Calculations on CeNi4Si in Cmmm with SevenNet-l3i5 (machine-learned potential) yield a cell volume of 165.6 Å³ and a number of atoms in the cell of 12.
Calculations on PaNaRb₂S₄ in P2/m, no. 10 with r²SCAN+rVV10 yield a unit-cell volume (Z = 1) of 221.1 Å³.
Calculations on CdCu₄Hf in F-43m, no. 216 with DFT-r2SCAN yield a conventional cell volume of 338.3 Å³, a number of formula units Z of 4 and a volume per atom of 14.10 Å³.
With rMS-RPBEl, we obtain for Ca₂MgF₆ in P-31m, no. 162 a volume of the conventional unit cell (9 atoms) of 130.0 Å³.
With r²SCAN+rVV10, we obtain for WV₃Sb₄O₂₀ in P2, no. 3 a unit cell volume of 344.1 Å³ and a number of formula units Z of 1.
Calculations on K2TaVO6 in P4/mmm with MACE-MPA-0 (machine-learned potential) yield a volume of the unit cell of 123.6 Å³ and a number of atoms in the cell of 10.
Calculations on VAgP₂Se₆ in C2, no. 5 with r²SCAN+rVV10 yield a unit-cell volume of 470.4 Å³ and a number of formula units Z of 2.
With DFT-r2SCAN, we obtain for RhY₂Se in Cmcm, no. 63 a volume of the conventional unit cell of 367.0 Å³ and a number of atoms in the cell of 16.
With r²SCAN+U, we obtain for LaCeMo2O8 in I-4 a unit cell volume of 337.4 Å³ and a number of atoms in the cell of 24.
Calculations on Ta₂Fe₄O₉ in P1, no. 1 with PBE+U yield a conventional cell volume of 351.3 Å³, a number of atoms in the cell of 30 and a volume per atom of 11.71 Å³.
Calculations on HgRb₂Se₂ in Ibam, no. 72 with DFT-r2SCAN yield a volume of the unit cell (20 atoms) of 717.4 Å³ and a volume per atom of 35.87 Å³.
With SevenNet-l3i5 (machine-learned potential), we obtain for WMg₆TeO₁₂ in R-3, no. 148 a volume of the conventional unit cell (hexagonal axes, 60 atoms) of 685.6 Å³.
Calculations on Al₂ZnNi₂ in P-3m1, no. 164 with DFT-r2SCAN yield a cell volume (5 atoms) of 67.55 Å³.
With r²SCAN+U, we obtain for TaMnSr₂O₆ in C2/m, no. 12 a unit-cell volume of 500.8 Å³, a number of atoms in the cell of 40 and a volume per atom of 12.52 Å³.
Calculations on TiY₈N₆ in R-3, no. 148 with DFT-r2SCAN yield a unit cell volume (hexagonal axes, 45 atoms) of 790.6 Å³.
Calculations on Co3PdSi4 in R3 with GFN1-xTB (tight binding) yield a unit cell volume (hexagonal axes) of 295.0 Å³ and a number of formula units Z of 3.
Calculations on Sc₂SiAl in Pmma, no. 51 with DFT-r2SCAN yield a cell volume V (Z = 2) of 146.7 Å³.
With DFT-r2SCAN, we obtain for La6CoRhC8 in P-1 a volume of the unit cell of 278.5 Å³, a number of atoms in the cell of 16 and a volume per atom of 17.40 Å³.
Calculations on MnOF in P41212 with DFT-HSE06 yield a volume of the conventional unit cell of 127.4 Å³ and a number of atoms in the cell of 12.
Calculations on Au₃Pt₂La₄ in P-3m1, no. 164 with DFT-r2SCAN yield a unit cell volume (9 atoms) of 222.5 Å³ and a volume per atom of 24.72 Å³.
Calculations on ThAu2 in P6/mmm with DFT (LDA) yield a cell volume of 64.37 Å³ and a number of atoms in the cell of 3.
Calculations on Ca2NbO4 in I4/mmm with DFT (LDA) yield a unit cell volume (Z = 2) of 181.6 Å³.
Calculations on C₆H₁₂S₂ in P-1, no. 2 with HSE06+D3 yield a volume of the conventional unit cell (Z = 2) of 408.8 Å³ and a volume per atom of 10.22 Å³.
With DFT-PBEsol, we obtain for Sn₂Ni₂Au in Pmma, no. 51 a volume of the conventional unit cell (10 atoms) of 163.5 Å³ and a volume per atom of 16.35 Å³.